{"formula": "Cu2In", "sg": "Amm2", "xc": "vdW-DF", "conventional cell volume (12 atoms) [Å³]": 206.5}
{"formula": "strontium orthoplumbate", "sg": "Pbam", "xc": "DFT-r2SCAN", "conventional cell volume [Å³]": 219.5, "number of formula units Z": 2, "volume per atom [Å³]": 15.68}
{"formula": "Ba2SI2", "sg": "R-3m", "xc": "r2SCAN+rVV10", "conventional cell volume (hexagonal axes) [Å³]": 635.9, "number of formula units Z": 3, "volume per atom [Å³]": 42.39}
{"formula": "SnGeSi2O8", "sg": "Pmmm", "xc": "DFT-PBEsol", "conventional cell volume [Å³]": 111.8, "number of formula units Z": 1}
{"formula": "CrPt4", "sg": "I4/m", "xc": "DFT-HSE06", "conventional cell volume (Z = 2) [Å³]": 151.5}
{"formula": "Dy2Ni3B6", "sg": "Cmmm", "xc": "DFT-PBE", "conventional cell volume [Å³]": 231.7, "number of atoms in the cell": 22, "volume per atom [Å³]": 10.53}
{"formula": "Rb2CuAuO4", "sg": "Amm2", "xc": "SevenNet-l3i5 (machine-learned potential)", "conventional cell volume (16 atoms) [Å³]": 346.1}
{"formula": "Hf2RuCu", "sg": "Fm-3m", "xc": "DFT (LDA)", "conventional cell volume (16 atoms) [Å³]": 257.5}
{"formula": "ZrIr2Zn", "sg": "Fm-3m", "xc": "PET-OMAD-S (machine-learned potential)", "conventional cell volume (Z = 4) [Å³]": 245.7}
{"formula": "WMoO4", "sg": "Cmmm", "xc": "PET-OMAD-S (machine-learned potential)", "conventional cell volume [Å³]": 130.9, "number of formula units Z": 2}
{"formula": "W2MoSiGe5", "sg": "C2", "xc": "DFT-PBE", "conventional cell volume (18 atoms) [Å³]": 274.6}
{"formula": "NbTiVSi6", "sg": "Fmm2", "xc": "DFT-PBEsol", "conventional cell volume [Å³]": 492.7, "number of formula units Z": 4}
{"formula": "Mg2SnSiN4", "sg": "I-4", "xc": "DFT-PBE", "conventional cell volume (16 atoms) [Å³]": 199.6}
{"formula": "YBi3O4Se2", "sg": "Amm2", "xc": "DFT-PBEsol", "conventional cell volume (Z = 2) [Å³]": 358.1, "volume per atom [Å³]": 17.90}
{"formula": "hexagonal tungsten monocarbide", "sg": "P-6m2", "xc": "DFT-PBEsol", "conventional cell volume [Å³]": 20.57, "number of formula units Z": 1}
{"formula": "beta-molybdenum monoboride", "sg": "Cmcm", "xc": "DFT-r2SCAN", "conventional cell volume [Å³]": 82.48, "number of formula units Z": 4}